Computed values

NbCu2AgSe4 (P-42m) by r²SCAN+rVV10 => EFG tensor eigenvalue Vzz for Ag -4.89 ×10²¹ V/m², (Vxx − Vyy)/Vzz at the Ag site 0.00, EFG tensor eigenvalue Vzz for Cu -1.46 ×10²¹ V/m², (Vxx − Vyy)/Vzz at the Cu site 0.23, magnitude of CQ(Cu) 7.74 MHz, highest pure quadrupole resonance frequency of copper 3.90 MHz
C15H17N3OS (P-1) by r²SCAN+rVV10 => EFG tensor eigenvalue Vzz for O 17.4 ×10²¹ V/m², (Vxx − Vyy)/Vzz at the O site 0.74, magnitude of CQ(O) 10.8 MHz, highest pure quadrupole resonance frequency of oxygen 2.97 MHz, EFG tensor eigenvalue Vzz for S 17.7 ×10²¹ V/m², (Vxx − Vyy)/Vzz at the S site 0.93
RbHgBeF6 (C2) by r²SCAN => EFG tensor eigenvalue Vzz for Rb 3.23 ×10²¹ V/m², (Vxx − Vyy)/Vzz at the Rb site 0.34, magnitude of CQ(Rb) 10.4 MHz, highest pure quadrupole resonance frequency of rubidium 5.31 MHz, EFG tensor eigenvalue Vzz for Be 0.114 ×10²¹ V/m², (Vxx − Vyy)/Vzz at the Be site 0.99
Ga3TlI8 (C2/m) by r²SCAN+rVV10 => EFG tensor eigenvalue Vzz for Tl -9.38 ×10²¹ V/m², (Vxx − Vyy)/Vzz at the Tl site 0.57